DFT results

- amorphous germanium-selenium (25 at.% Ge and 75 at.% Se): r²SCAN+rVV10 (remark: a learned potential made the glass) harmonic phonon specific heat at 500 K 0.315 J/(g K), harmonic phonon specific heat at 600 K 0.317 J/(g K)
- Co0.66B0.28W0.06 amorphous alloy: r²SCAN (remark: a learned potential made the glass) harmonic phonon specific heat at 500 K 0.438 J/(g K), harmonic phonon specific heat at 600 K 0.448 J/(g K)
- a-Sn0.65Al0.26Mg0.09O1.78: r²SCAN+rVV10 (remark: a learned potential made the glass) harmonic phonon specific heat at 500 K 0.529 J/(g K), harmonic phonon specific heat at 600 K 0.550 J/(g K)